Simulation summary

PBEsol, harmonic, at constant volume predicts that LuAlCO (space group P3m1) (element: Al) has a harmonic heat capacity at 298 K by PBEsol of 74.8 J/(mol K).
a learned potential, quasi-harmonic to first order, at constant pressure, on a structure that the potential relaxed and DFT didn't gives intermetallic PrPd₂Hg₄Tl₃ (space group I-4m2) a heat capacity at constant pressure at 300 K by a learned potential of 256 J/(mol K).